Simulation summary

formula; symmetry; method; hole effective mass (harmonic mean over directions) [mₑ]
rock-salt CaS; Fm-3m; PBEsol+D3; 0.457